Simulation summary

Rh4CuAl5 [P4/mmm] by DFT (r2SCAN) => cell volume 131.6 Å³, number of atoms in the cell 10
Cs2AmS3 [No. 12] by r2SCAN+rVV10 => unit cell volume (Z = 4) 777.6 Å³
Zr2Fe3Ni4 [No. 12] by DFT (r2SCAN) => unit cell volume (18 atoms) 239.2 Å³, volume per atom 13.29 Å³
CO2 [No. 180] by DFT (PBE) => volume of the conventional unit cell (Z = 3) 73.95 Å³, volume per atom 8.216 Å³
ZrGeO4 [No. 141] by DFT (r2SCAN) => unit-cell volume 282.7 Å³, number of formula units Z 4
BaMg2Se3 [No. 71] by r2SCAN+rVV10 => volume of the unit cell 313.3 Å³, number of atoms in the cell 12
Cd3SeTe2 [P3m1] by DFT (PBEsol) => unit cell volume 387.4 Å³, number of formula units Z 2, volume per atom 32.28 Å³
Co3GaAl2 [P4/mmm] by N12 => conventional cell volume (6 atoms) 67.65 Å³
NbVB [No. 139] by PET-OMat-S (machine-learned potential) => unit cell volume (12 atoms) 146.3 Å³
A15 Cr3Si by DFT (r2SCAN) => volume of the conventional unit cell (Z = 2) 91.60 Å³
Pr3Ga3Ge2O10S3 [No. 190] by revPBE => unit cell volume 691.7 Å³, number of formula units Z 2
CoNiFe2 [No. 44] by EAM (force field) => unit cell volume (Z = 2) 90.19 Å³, volume per atom 11.27 Å³